Computed values

According to r2SCAN+rVV10, RbHg2Br4 (P1) has a cell volume (14 atoms) of 484.5 Å³. According to PBEsol, cubic FeRu2Sn (Fm-3m, cubic) has a cell volume of 232.4 Å³ and a number of formula units Z of 4. According to MACE-MPA-0 (machine-learned potential), CdO (P63mc) has a unit cell volume of 136.6 Å³ and a number of formula units Z of 4. At the r2SCAN+rVV10 level, orthorhombic Ga4PdRu3 (Pmmm, orthorhombic) shows a unit-cell volume (Z = 1) of 108.2 Å³ and a volume per atom of 13.53 Å³.